Simulation summary

When the ytterbium beryllium germanide YbBeGe (space group P4/nmm, #129) is calculated with r2SCAN, the unit-cell volume is 106.2 Å³, the number of formula units Z is 2 and the volume per atom is 17.70 Å³.
When the yttrium indium nitride YInN2 (space group I41/amd, #141) is calculated with PBE, the unit cell volume is 223.3 Å³, the number of formula units Z is 4 and the volume per atom is 13.95 Å³.
We ran LDA on the tin carbide Sn13C (space group I-4m2, #119) and found that its conventional cell volume (28 atoms) is 839.8 Å³.
We ran r2SCAN on KSiTe2 (space group Fmm2) and found that its conventional cell volume (64 atoms) is 2459 Å³.
When Pb2Hg3Te5 (space group I-4m2) is calculated with PET-OMat-S+D3(BJ) (machine-learned potential), the unit cell volume is 797.6 Å³, the number of atoms in the cell is 20 and the volume per atom is 39.88 Å³.
We ran BEEF-vdW on the calcium beryllium selenide CaBeSe2 (space group I-42d, #122) and found that its unit-cell volume is 366.0 Å³ and its number of formula units Z is 4.
We ran PBEsol on Pb2TeS (space group P4/mmm) and found that its cell volume is 119.0 Å³ and its number of formula units Z is 1.
We ran r2SCAN on the cerium rhenium carbide CeReC2 (space group Pnma, #62) and found that its cell volume is 210.1 Å³ and its number of formula units Z is 4.
We ran N12 on the strontium copper germanide SrCu2Ge (space group R-3m, #166) and found that its cell volume V (hexagonal axes, 12 atoms) is 238.3 Å³.
When YIn3N4 (space group R-3m) is calculated with PBEsol, the volume of the unit cell (hexagonal axes, 24 atoms) is 311.7 Å³ and the volume per atom is 12.99 Å³.
We ran r2SCAN on intermetallic Ir4Pt (space group R-3m, #166) and found that its unit-cell volume (hexagonal axes) is 216.2 Å³, its number of formula units Z is 3 and its volume per atom is 14.41 Å³.
When the barium silver bismuth telluride BaAgBiTe3 (space group P21/m, #11) is calculated with PBEsol, the volume of the unit cell is 399.3 Å³ and the number of formula units Z is 2.
We ran SevenNet-l3i5 (machine-learned potential) on In4N2PSb (space group Cm, #8) and found that its cell volume V (16 atoms) is 361.0 Å³.
We ran r2SCAN+rVV10 on intermetallic ScCu2 (space group I4/mmm, #139) and found that its unit cell volume (Z = 2) is 88.46 Å³ and its volume per atom is 14.74 Å³.
We ran LDA on B2 CdCa (space group Pm-3m, #221) and found that its conventional cell volume is 50.72 Å³ and its number of atoms in the cell is 2.
We ran r2SCAN on intermetallic VNi6Sn (space group P4/mmm, #123) and found that its volume of the unit cell is 93.65 Å³, its number of formula units Z is 1 and its volume per atom is 11.71 Å³.
When intermetallic Ba2RhAg (space group P63/mmc, #194) is calculated with vdW-DF3-opt2, the volume of the conventional unit cell is 296.9 Å³ and the number of formula units Z is 2.
We ran MS2 on Ni2SiO4 spinel and found that its conventional cell volume (Z = 8) is 518.6 Å³ and its volume per atom is 9.260 Å³.
We ran PBEsol on IrGe (space group P63/mmc) and found that its unit cell volume (Z = 2) is 63.91 Å³ and its volume per atom is 15.98 Å³.
We ran SevenNet-0 (machine-learned potential) on L12 Ni3Fe (space group Pm-3m, #221) and found that its conventional cell volume is 44.16 Å³, its number of formula units Z is 1 and its volume per atom is 11.04 Å³.
When CuSbS3 (space group P21/c, #14) is calculated with r2SCAN+rVV10, the volume of the unit cell (Z = 4) is 460.0 Å³.
We ran PBEsol on LaCu2 (space group P6/mmm) and found that its volume of the conventional unit cell is 59.42 Å³ and its number of formula units Z is 1.
We ran r2SCAN on Cu3PSe4 (space group Pmn21) and found that its unit-cell volume is 326.4 Å³ and its number of formula units Z is 2.
When intermetallic PdAu2In3 (space group R3m, #160) is calculated with PET-MAD-S 1.6 (machine-learned potential), the unit cell volume (hexagonal axes) is 399.3 Å³ and the number of formula units Z is 3.